Task: estimate the r2SCAN meta-GGA result for Sc7In3 (No. 71).
Answer: mean atomic volume 23.2 Å^3/atom

Q: What does vdW-DF3-opt1 give for CsHF (No. 12) (uniaxial strain ε = -1.5% along [100])?
A: The mean atomic volume is 21.3 Å^3/atom.

Task: estimate the r2SCAN+rVV10 result for lizardite (Mg3Si2O5(OH)4) (No. 157).
Answer: total magnetic moment per atom 0.00 μ_B/atom

Task: estimate the r2SCAN with HSE06 band edges result for H_i in titanite-type CaAlSiO4F (growth conditions giving the lowest defect formation energy).
Answer: ΔEf(q = +1) with the Fermi energy at the VBM -1.87 eV, ΔEf(q = 0) with the Fermi energy at the VBM 3.56 eV and ΔEf(q = -1) with the Fermi energy at the VBM 7.44 eV

Q: What does r2SCAN+rVV10 give for C4H6Cl2N2OV (No. 2)?
A: The magnetic moment at the V site is 0.66 μ_B and the magnetic moment at the O site is -0.12 μ_B.

Q: What does r2SCAN meta-GGA give for Yb3InC (No. 221)?
A: The density of states at the Fermi energy is 2.33 per eV per atom.

Q: What does r2SCAN meta-GGA give for CaIr(BO3)2 (No. 148)?
A: The conduction-band density-of-states effective mass is 8.5 mₑ, the Nc at room temperature is 6.2e+20 per cm³, the separation between the lowest conduction band and the next one of the same spin is 2.65 eV, the mh* is 8.1 mₑ, the mh* (DOS) is 12 mₑ and the effective density of states in the valence band at room temperature is 9.8e+20 per cm³.

Task: estimate the r2SCAN+rVV10 and r2SCAN result for tin(II) thiocyanate (Sn(SCN)2) (No. 2).
Answer: wavenumber ν̃ of the most intense IR line 2098 1/cm, infrared intensity IIR of the strongest IR-active phonon 2921 km/mol, infrared intensity sum 5640 km/mol and highest infrared-active longitudinal optical mode frequency 2182 1/cm

Task: estimate the r2SCAN meta-GGA result for AuVO4 (No. 74).
Answer: D_calc 6.90 g cm⁻³, decomposition energy (negative if stable) 349 meV per atom and E_coh 4.40 eV atom⁻¹

Task: estimate the r2SCAN meta-GGA result for YSc2Ru3 (No. 123).
Answer: resistivity–mean free path product along the worst axis 8.67 ×10⁻¹⁶ Ω m²

Task: estimate the r2SCAN+SOC result for K2CeCdO4 (No. 10).
Answer: bandgap (r2SCAN, SOC included) 2.18 eV

Q: What does r2SCAN shifted to the HSE06 gap give for LaAgP4O12 (P21/c)?
A: The static refractive index n(0) is 1.64, the high-frequency dielectric constant ε∞ is 2.69, the index of refraction n for 589 nm light is 1.65, the Δn(λ → ∞) is 0.035, the Δn(589 nm) is 0.037 and the Abbe number (νd) is 72.